Simulation summary

crystal & symmetry & theory & remark & compression modulus [GPa] \\
\hline
Mg2RuIn & P63/mmc & GGA-PBEsol & - & 86 \\
InAlO2 & R-3m & r2SCAN+rVV10 & - & 172 \\
MnFe5Si4 & R-3m, No. 166 & r²SCAN & - & 245 \\
V2FePt & P4/mmm, No. 123 & r²SCAN & - & 217 \\
CeIrSi2 & Cmcm, No. 63 & r²SCAN & - & 124 \\
Ag5Ge & C2/m, No. 12 & PET-MAD-S 1.6 (machine-learned potential) & - & 86 \\
MgNb2O6 & Pbcn & r²SCAN & - & 150 \\
Y3Au2Ge4 & C2/m & r²SCAN & - & 94 \\
Y3InO & P63/mmc & HSEsol & - & 79 \\
Sr4GaRuO8 & Cmmm, No. 65 & r²SCAN & - & 129 \\
Ag2CaCl4 & C2/m, No. 12 & PET-OMAD-S (machine-learned potential) & - & 24 \\
ZrTi4Pt & Cmmm, No. 65 & EAM (force field) & doubtful: it relaxed to a cell whose proportions differ from the given one's by over 8% & 125 \\